formula, symmetry, functional, shear modulus [GPa], Young's modulus [GPa], Poisson ratio, density [g/cm³], hydrostatic bulk modulus [GPa], universal anisotropy index
Li8GeO6, No. 185, r2SCAN meta-GGA, 56.7, 138, 0.22, 2.69, 81.3, 0.05